DFT results

Q: What does DFT (r2SCAN) give for Ba9B60O20 (C2, monoclinic)?
A: The modulus of rigidity (G) is 134 GPa and the E is 313 GPa.